DFT results

As2PoTe2 in P21/c, #14
functional: r2SCAN+rVV10
density ρ: 6.50 g/cm^3
decomposition energy ΔEd (compound minus competing phases): 45 meV/atom
cohesive energy: 2.68 eV atom⁻¹